With PET-MAD-S 1.6 (machine-learned potential), we obtain for Mg2PdAl (space group P63/mmc) a cell volume (Z = 2) of 142.9 Å³ and a volume per atom of 17.87 Å³. Calculations on 10H-ZnS (space group P63mc) with SevenNet-0 (machine-learned potential) yield a cell volume (20 atoms) of 405.0 Å³. Calculations on tetragonal RhCsGe (space group P4/nmm) with r²SCAN+rVV10 yield a cell volume (Z = 2) of 161.3 Å³ and a volume per atom of 26.89 Å³. With HISS, we obtain for rhombohedral HfMnCl6 (space group R-3) a cell volume (hexagonal axes, Z = 3) of 598.5 Å³ and a volume per atom of 24.94 Å³. Calculations on Cs3BaMg2F9 (space group P-3m1) with DFT-r2SCAN yield a cell volume of 261.1 Å³ and a number of atoms in the cell of 15. Calculations on orthorhombic FeAg2GeSe4 (space group Pmn21) with DFT-r2SCAN yield a cell volume (Z = 2) of 396.3 Å³. Calculations on orthorhombic SnZnS2 (space group Pbcn) with DFT-r2SCAN yield a cell volume of 795.5 Å³ and a number of formula units Z of 8. With DFT-PBEsol, we obtain for tetragonal NiRuMo2Si2 (space group P-4m2) a cell volume of 90.02 Å³ and a number of formula units Z of 1. With DFT-r2SCAN, we obtain for tetragonal AgNi2Y3 (space group P4/mmm) a cell volume of 123.9 Å³ and a number of formula units Z of 1. Calculations on stannite ZnCu2SiS4 with DFT-HSE06 yield a cell volume (16 atoms) of 292.3 Å³ and a volume per atom of 18.27 Å³. Calculations on TaNb2O7F (space group Cmmm) with DFT-r2SCAN yield a cell volume (Z = 2) of 265.8 Å³. Calculations on monoclinic Ge5Si11 (space group Pm) with GFN1-xTB (tight binding) yield a cell volume of 362.5 Å³ and a number of formula units Z of 1. With Stillinger-Weber (force field), we obtain for trigonal ZnCd3Se4 (space group P3m1) a cell volume of 210.6 Å³ and a number of formula units Z of 1. With DFT-r2SCAN, we obtain for VNbCN (space group I41md) a cell volume (Z = 4) of 160.5 Å³. With PW91, we obtain for cubic AgLi3 (space group Fm-3m) a cell volume of 270.2 Å³ and a number of formula units Z of 4. Calculations on monoclinic Ga2Ru2La2C (space group C2/m) with DFT-r2SCAN yield a cell volume (14 atoms) of 279.9 Å³.